Computed values

LAK predicts that CaZnAl6 (P4/mmm) has a cell volume V (8 atoms) of 158.6 Å³.

r2SCAN gives CaYPd5As2 (P4/mmm) a cell volume of 160.8 Å³ and a number of formula units Z of 1.

r2SCAN+rVV10 gives Si3As4O12 (R3c) a cell volume V (hexagonal axes) of 1856 Å³ and a number of atoms in the cell of 114.

r2SCAN predicts that AuCuGa2Te2Se2 (C2) has a unit cell volume of 413.5 Å³ and a number of formula units Z of 2.

r2SCAN gives LiGd3W3SiO16 (P-4) a unit cell volume (Z = 1) of 298.8 Å³.

MACE-MPA-0 (machine-learned potential) gives Pb2CuCdO4 (P4/mmm) a cell volume V (8 atoms) of 136.2 Å³.

HSE06 gives CsK2At3 (P-3m1) a unit cell volume of 322.2 Å³ and a number of atoms in the cell of 6.

r2SCAN predicts that Co3Se2S (Pmmn) has a cell volume of 235.9 Å³, a number of formula units Z of 2 and a volume per atom of 19.66 Å³.

r2SCAN+U gives Sr3Fe2MoO9 (P21/c) a volume of the conventional unit cell of 368.1 Å³ and a number of atoms in the cell of 30.

r2SCAN gives Li2Pd3 (R-3m) a unit cell volume (hexagonal axes) of 209.6 Å³ and a number of formula units Z of 3.

r2SCAN gives ZrNbB4 (P6/mmm) a unit cell volume (6 atoms) of 58.32 Å³ and a volume per atom of 9.720 Å³.

PBEsol predicts that YLuNb2O8 (Cm) has a unit cell volume (24 atoms) of 357.0 Å³.

r2SCAN predicts that Ag3Zn4 (P63/m) has a conventional cell volume of 215.0 Å³ and a number of atoms in the cell of 14.

r2SCAN+D4 predicts that ordered Rb0.5Na0.5MgAs (P4mm) has a volume of the conventional unit cell of 160.0 Å³ and a number of atoms in the cell of 6.

r2SCAN predicts that Cd6SnSiNF (F-43m) has a unit-cell volume (Z = 4) of 804.2 Å³.

r2SCAN predicts that Na3Si2NH4F20 (P1) has a unit cell volume (30 atoms) of 361.8 Å³.

r2SCAN gives MgPdCu (Cm) a unit cell volume (Z = 4) of 172.3 Å³ and a volume per atom of 14.36 Å³.

r2SCAN+rVV10 predicts that Ta4SnAs5 (C2/m) has a cell volume V (80 atoms) of 1505 Å³.

WC gives cubic perovskite BaMoO3 a unit cell volume (Z = 1) of 64.85 Å³.

r2SCAN+rVV10 gives C10H16Cl5Cu3N4Se2 (C2/c) a unit cell volume of 1928 Å³, a number of atoms in the cell of 160 and a volume per atom of 12.05 Å³.

r2SCAN gives BeZn3O4 (I-42m) a unit-cell volume of 164.9 Å³, a number of atoms in the cell of 16 and a volume per atom of 10.31 Å³.

r2SCAN gives Lu5Cu4Zr10N20 (C2/m) a unit cell volume (Z = 2) of 1058 Å³.

r2SCAN predicts that AgInTe2 (I-42d) has a volume of the unit cell of 545.5 Å³, a number of formula units Z of 4 and a volume per atom of 34.09 Å³.

rVV10 predicts that B2 TiRu has a volume of the unit cell (2 atoms) of 29.76 Å³.